Simulation summary

Formula & Space group & Method & Result \\
\hline
hexagonal NbPtCu & P-6m2 & r2SCAN & electrons per atom (filled shells, Nb 4d) 4.3; band centre from the Fermi level (filled shells, Nb 4d) -2.45 eV; electrons per atom (filled shells, Pt 5d) 8.9; band centre from the Fermi level (filled shells, Pt 5d) -3.86 eV; electrons per atom (filled shells, Cu 3d) 9.7; band centre from the Fermi level (filled shells, Cu 3d) -2.93 eV \\
monoclinic Ag2MnV2Te6 & C2/m & r2SCAN+rVV10 & electrons per atom (filled shells, Te 5s) 1.8; band centre from the Fermi level (filled shells, Te 5s) -11.28 eV; electrons per atom (filled shells, Te 5p) 4.6; band centre from the Fermi level (filled shells, Te 5p) -2.88 eV \\
orthorhombic SrNiPdIn5 & Imm2 & r2SCAN & electrons per atom (filled shells, Ni 3d) 9.0; band centre from the Fermi level (filled shells, Ni 3d) -1.66 eV; electrons per atom (filled shells, Pd 4d) 9.4; band centre from the Fermi level (filled shells, Pd 4d) -3.38 eV; electrons per atom (filled shells, In 5s) 1.1; band centre from the Fermi level (filled shells, In 5s) -5.63 eV \\
rhombohedral LiNbF6 & R-3 & r2SCAN & electrons per atom (filled shells, Nb 4d) 2.2; band centre from the valence band top (filled shells, Nb 4d) -2.74 eV; electrons per atom (filled shells, F 2p) 5.5; band centre from the valence band top (filled shells, F 2p) -1.20 eV \\
trigonal CoRh2 & P-3m1 & r2SCAN & electrons per atom (filled shells, Co 3d) 7.7; band centre from the Fermi level (filled shells, Co 3d) -2.89 eV; electrons per atom (filled shells, Rh 4d) 8.2; band centre from the Fermi level (filled shells, Rh 4d) -3.14 eV \\
calcite-type MgCO3 & - & r2SCAN & electrons per atom (filled shells, C 2p) 1.4; band centre from the valence band top (filled shells, C 2p) -5.98 eV; electrons per atom (filled shells, O 2p) 4.9; band centre from the valence band top (filled shells, O 2p) -3.12 eV \\
cubic NbCoRhZn & F-43m & r2SCAN & electrons per atom (filled shells, Zn 3d) 9.9; band centre from the Fermi level (filled shells, Zn 3d) -7.26 eV \\
β-BaHf(PO4)2 & - & r2SCAN & electrons per atom (filled shells, Ba 5p) 6.0; band centre from the valence band top (filled shells, Ba 5p) -10.28 eV; electrons per atom (filled shells, Hf 5d) 1.7; band centre from the valence band top (filled shells, Hf 5d) -4.30 eV; electrons per atom (filled shells, P 3p) 1.0; band centre from the valence band top (filled shells, P 3p) -4.89 eV \\
monoclinic Rb2InAcCl6 & P2_1/c & r2SCAN+rVV10 & electrons per atom (filled shells, Rb 4p) 6.0; band centre from the valence band top (filled shells, Rb 4p) -9.88 eV; electrons per atom (filled shells, In 5s) 1.9; band centre from the valence band top (filled shells, In 5s) -1.85 eV; electrons per atom (filled shells, In 5p) 0.8; electrons per atom (filled shells, Ac 6d) 1.6 \\
tetragonal VCuGa & I4mm & r2SCAN & electrons per atom (filled shells, V 3d) 4.0; band centre from the Fermi level (filled shells, V 3d) -1.63 eV; electrons per atom (filled shells, Cu 3d) 9.7; band centre from the Fermi level (filled shells, Cu 3d) -3.42 eV; electrons per atom (filled shells, Ga 4s) 1.1; band centre from the Fermi level (filled shells, Ga 4s) -7.31 eV \\
orthorhombic TiMoGe & Pnma & r2SCAN & electrons per atom (filled shells, Ge 4p) 3.0; band centre from the Fermi level (filled shells, Ge 4p) -3.78 eV \\
orthorhombic La2FeN3 & Immm & r2SCAN & electrons per atom (filled shells, La 5d) 1.5; band centre from the valence band top (filled shells, La 5d) -2.15 eV; electrons per atom (filled shells, La 4f) 0.2; band centre from the valence band top (filled shells, La 4f) -1.41 eV; electrons per atom (filled shells, Fe 3d) 6.2; band centre from the valence band top (filled shells, Fe 3d) -2.99 eV \\
hexagonal Ba3SbBO3 & P6_3/mmc & r2SCAN+rVV10 & electrons per atom (filled shells, Ba 5p) 5.9; band centre from the valence band top (filled shells, Ba 5p) -12.88 eV; electrons per atom (filled shells, Sb 5s) 1.8; band centre from the valence band top (filled shells, Sb 5s) -7.39 eV; electrons per atom (filled shells, Sb 5p) 4.9; band centre from the valence band top (filled shells, Sb 5p) -0.52 eV \\
trigonal CrMnGaC & P-3m1 & r2SCAN & electrons per atom (filled shells, Ga 4p) 2.3; band centre from the Fermi level (filled shells, Ga 4p) -3.93 eV; electrons per atom (filled shells, C 2p) 3.3; band centre from the Fermi level (filled shells, C 2p) -4.84 eV \\
orthorhombic UO2I & Cmcm & r2SCAN+rVV10 & electrons per atom (filled shells, U 6d) 1.7; band centre from the valence band top (filled shells, U 6d) -4.70 eV; electrons per atom (filled shells, U 5f) 2.6; band centre from the valence band top (filled shells, U 5f) -2.15 eV; electrons per atom (filled shells, O 2p) 4.5; band centre from the valence band top (filled shells, O 2p) -4.20 eV \\
orthorhombic V2Ni3B2 & Cmmm & r2SCAN & electrons per atom (filled shells, V 3d) 3.9; band centre from the Fermi level (filled shells, V 3d) -2.76 eV; electrons per atom (filled shells, Ni 3d) 8.8; band centre from the Fermi level (filled shells, Ni 3d) -2.06 eV; electrons per atom (filled shells, B 2p) 2.7; band centre from the Fermi level (filled shells, B 2p) -5.04 eV \\